compound	space group	theory	remark	result
half-Heusler BiLuNi	F4̄3m, No. 216	r2SCAN with spin–orbit coupling	The undoped crystal's own electrons and holes change the coefficient by 10 μV/K or more up to 10¹⁹ per cm³ at 300 K, up to 10²⁰ at 600 K and up to 10²⁰ at 900 K, and the second set's often at heavier doping and lower temperature too. Those values, of which some even have their sign reversed, hang on the gap, and on giving electrons and holes the same relaxation time. HSE06 gives these bands a gap of 0.09 eV	undoped Seebeck coefficient at 300 K in the density-of-states scattering model 246 uV/K; undoped Seebeck coefficient at 600 K in the density-of-states scattering model 145 uV/K; undoped Seebeck coefficient at 900 K in the density-of-states scattering model 106 uV/K
Ga₃Ir₄ScY₂	P4̄m2, No. 115	r2SCAN meta-GGA	-	4s-projected electron count per Ga site in the occupied bands 1.2; Ga 4s-band center vs. E_F (occupied states) -7.23 eV; 4p-projected electron count per Ga site in the occupied bands 2.3; Ga 4p-band center vs. E_F (occupied states) -3.30 eV